First-principles data

Compound & Symmetry & Case & Functional & Result & experiment \\
\hline
GaIn$_{3}$P$_{2}$Sb$_{2}$ & R3m & ε$_{biax}$ = +2.4% in the (0001) plane & PBEsol & lowest optical phonon at the zone centre (negative if imaginary) 30.45 cm⁻¹ & - \\
SnGa$_{5}$Zn & P4/mmm & - & r2SCAN & unscreened plasma energy of free electrons 8.94 eV; least unscreened plasma energy over polarisations 8.74 eV; lowest plasmon 13.63 eV; plasmonic quality −ε1/ε2 at 633 nm 2.1; sunlight absorbed by an opaque piece 12 %; daylight through a 10 nm film 10 % & - \\
AgPd$_{2}$Zr & Pmmn & - & r2SCAN & unscreened plasma energy of free electrons 4.65 eV; least unscreened plasma energy over polarisations 3.61 eV; lowest plasmon 9.33 eV; sunlight absorbed by an opaque piece 46 %; daylight through a 10 nm film 22 %; width of hyperbolic range 0.00 eV & - \\
Co3MnTe4 & P-43m & - & r2SCAN+SOC & orbital moments (spins along [110], Co) 0.112 μB; orbital moments (spins along [1 −1 0], Co) 0.123 μB & - \\
BS2F3 & C2/c & - & HSE06 & calculated least direct gap 3.37 eV; calculated band gap with spin-orbit coupling 3.37 eV & - \\
InScMgSe$_{3}$ & Cmcm & - & r2SCAN+rVV10 & field gradient Vzz (Mg) -2.00 ×10²¹ V/m²; field gradient's asymmetry (Mg) 0.05; quadrupole coupling size (Mg) 9.63 MHz; highest NQR line (Mg) 2.89 MHz; field gradient Vzz (Sc) 2.90 ×10²¹ V/m²; field gradient's asymmetry (Sc) 0.09 & - \\
WScMg$_{2}$O$_{6}$ & R3 & - & vdW-DF-cx & volume 11.0 Å³/atom & - \\
O'3-NiNaO$_{2}$ & C2/m & - & HSE06 & calculated least direct gap 2.66 eV; density 4.82 g/cm³; energy above competing phases -35 meV/atom & density 4.72 g/cm³ (monoclinic low-temperature form) \\